DFT results

According to hybrid DFT (HSE06), Rb4CuZn3F12 [I4/mmm] has a highest Cu on-site moment magnitude within atom-centered spheres of 0.83 μ_B.